{"formula": "BLiNiO₃", "sg": "C2/c, #15", "xc": "r2SCAN+U", "maximum atomic magnetic moment μ_max [Bohr magnetons]": 1.68, "magnetic polarization J [T]": 0.00, "magnetic energy difference ΔE = E_other − EFM (lowest-energy other order) [meV per magnetic atom]": -2}
{"formula": "AlCo₂Ni", "sg": "P4/mmm, #123", "case": "-1% [110] uniaxial strain", "xc": "DFT-PBEsol", "lowest zone-centre optic mode frequency (negative when imaginary) [1/cm]": 190.5}
{"formula": "Ag₃AsS₄", "sg": "I4̄2m, #121", "case": "Sn replacing As, 1-in-5 replacement", "xc": "rev-vdW-DF2", "theoretical widest band gap in the vicinity of the Fermi level [eV]": 0.352, "theoretical gap between the highest occupied and lowest unoccupied levels [eV]": 0.000}
{"formula": "Cu₂CdGeTe₄(001) (I4̄2m) covered by MgO(100) (Fm3̄m)", "xc": "r2SCAN+rVV10 with HSE06 band edges", "valence band offset Ev(MgO) − Ev(Cu₂CdGeTe₄) [eV]": -2.17, "conduction band offset Ec(MgO) − Ec(Cu₂CdGeTe₄) [eV]": 4.00}
{"formula": "MgH₂(100) (P4₂/mnm) covered by NaF(100) (Fm3̄m), coincidence cell 3", "xc": "r2SCAN+rVV10", "ideal work of separation [J/m²]": 0.272, "d_min (film–substrate) [angstrom]": 1.99, "interface dipole Δ [eV]": -2.10}
{"formula": "(010) BaO₅Sr₄ surface", "sg": "C2/m, #12", "case": "7.3 Å thin film", "xc": "DFT-r2SCAN", "E_vac − E_CBM [eV]": 0.91}
{"formula": "NaCdTeI", "sg": "R3m", "xc": "PET-OMAD-S (machine-learned potential)", "lowest zone-centre optic mode frequency (negative when imaginary) [1/cm]": 19.78}
{"formula": "BeGe₂N₄Zn", "sg": "I4̄, #82", "case": "Ge vacancy, Wyckoff position 2d (0, 0.5, 0.75)", "xc": "r2SCAN with HSE06 band edges", "remark": "further charges may be stable", "(3-/4-) transition level above the valence band [eV]": 3.32, "(3-/4-) transition level below the conduction band [eV]": 0.50}
{"formula": "Ac₃Fe₂LiO₉", "sg": "P3̄m1, #164", "xc": "r2SCAN+U", "ρλ along the worst axis [×10⁻¹⁶ Ω m²]": 177, "degree of spin polarization of the current [%]": 100}
{"formula": "In6AlSb7", "sg": "R3", "xc": "DFT-HSE06", "theoretical minimum direct band gap [eV]": 0.563, "hole eff. mass (directional harmonic avg.) [m0]": 0.079}
{"formula": "Fm-3m NbN(100) on P63cm YInO3(10-10)", "xc": "r2SCAN+rVV10 with HSE06 band edges", "remark": "this method failed a lab check: a barrier's change between two metals on one substrate", "n-SBH [eV]": 0.38, "p-SBH [eV]": 3.19}
{"formula": "Ca2Cu3ZnAl4", "sg": "P-4m2", "xc": "DFT-r2SCAN", "imaginary part of the interband dielectric function at 0.5 eV": 76, "imaginary part of the interband dielectric function at 0.75 eV": 39, "imaginary part of the interband dielectric function at 1 eV": 20, "imaginary part of the interband dielectric function at 1.25 eV": 18, "imaginary part of the interband dielectric function at 1.5 eV": 16, "imaginary part of the interband dielectric function at 2 eV": 10}
{"formula": "beta-CdIn₂Se₄", "sg": "I4̄, #82", "xc": "r2SCAN+rVV10 and r2SCAN", "remark": "signs depend on the cell's orientation", "piezoelectric tensor component e14 [C/m²]": 0.23, "piezoelectric tensor component e15 [C/m²]": 0.02, "piezoelectric tensor component e31 [C/m²]": 0.02, "piezoelectric tensor component e36 [C/m²]": 0.27}
{"formula": "AsBaCd₂Sb", "sg": "P3m1, #156", "xc": "r2SCAN+rVV10", "absorption cross section per particle volume (C_abs/V) for a small sphere immersed in water, 400 to 700 nm [μm²/μm³]": 7.5, "absorption cross section per particle volume (C_abs/V) for a small sphere immersed in water, 700 to 1350 nm [μm²/μm³]": 1.1}
{"formula": "film of TiN(001) on lithium metasilicate-structured Li₂SiO₃(100)", "xc": "r2SCAN+rVV10", "interlayer distance at the interface [angstrom]": 2.13}
{"formula": "Hf₃Pt₄Zn₂", "sg": "C2/m, #12", "xc": "DFT-r2SCAN", "reflectivity for light of wavelength 450 nm [%]": 42, "reflectivity for light of wavelength 550 nm [%]": 47, "reflectivity for light of wavelength 633 nm [%]": 53, "reflectivity for light of wavelength 650 nm [%]": 54}